First-principles data

Ga2SiO5 (Pnnm), temperature: 300; HSE06; average isotopically pure lattice thermal conductivity at 300 K (BTE, HSE06) 3.55 W/m·K; fraction of the scattering of heat-carrying phonons arising from four-phonon (4ph) processes in an HSE06 Boltzmann transport calculation at 300 K 15.0 %; κ-weighted median phonon MFP (HSE06, BTE, 300 K) 19.9 nm